DFT results

orthorhombic V2WSi6 [#21], (001) facet, 12.7 Å thick
functional: GGA-PBEsol
calculated band-gap energy: 0.0 eV

cubic Sr2HgGe [#225]
functional: HSEsol
absorption edge at α = 10 μm⁻¹: 0.461 eV
R at 589 nm: 64.86 %
index of refraction at 589 nm: 1.769
index of refraction at 193 nm: 0.902

tetragonal Mg3In12Sn [#123]
functional: r²SCAN
enthalpy of formation: 0.0 eV/atom

sibirskite (CaBO2(OH))
functional: r²SCAN
46 component of the elastic stiffness tensor in Voigt notation: 13.5 GPa

cubic ordered Cd0.75Zn0.25Se [#215]
functional: HSE06 + SOC
900 K conductivity-to-relaxation-time ratio (undoped): 0.00032 ×10¹⁸ per Ω m s

YBO2Se [Cmc21], O vacancy, site 4a at 0 0.03 0.08
functional: r2SCAN with HSE06 band edges
ZPL (h⁺ capture at q = -1): 3.09 eV
structural relaxation energy after a defect of charge -1 captures a hole: 0.85 eV
average phonon energy ⟨ħω⟩ for hole trapping at a defect of charge -1: 126 meV
classical hole capture barrier (q = -1): 1.47 eV
PL band maximum ħω_max for radiative capture of a VBM hole in charge state -1: 2.24 eV
spectral width of the emission at T = 300 K (h⁺ capture, initial q = -1): 0.78 eV

InO [Pnnm]
functional: r²SCAN
density: 6.20 g/cm^3
ΔE vs. competing phases: 133 meV atom⁻¹
cohesive energy: 4.03 eV/atom

Ti2Pt9Ge [P4/mmm]
functional: r²SCAN
remark: doubtful: the average over energy may be far from the value at the Fermi level itself, and can even change the other way
N(E) within ~0.4 eV of E_F: 0.503 states/eV per atom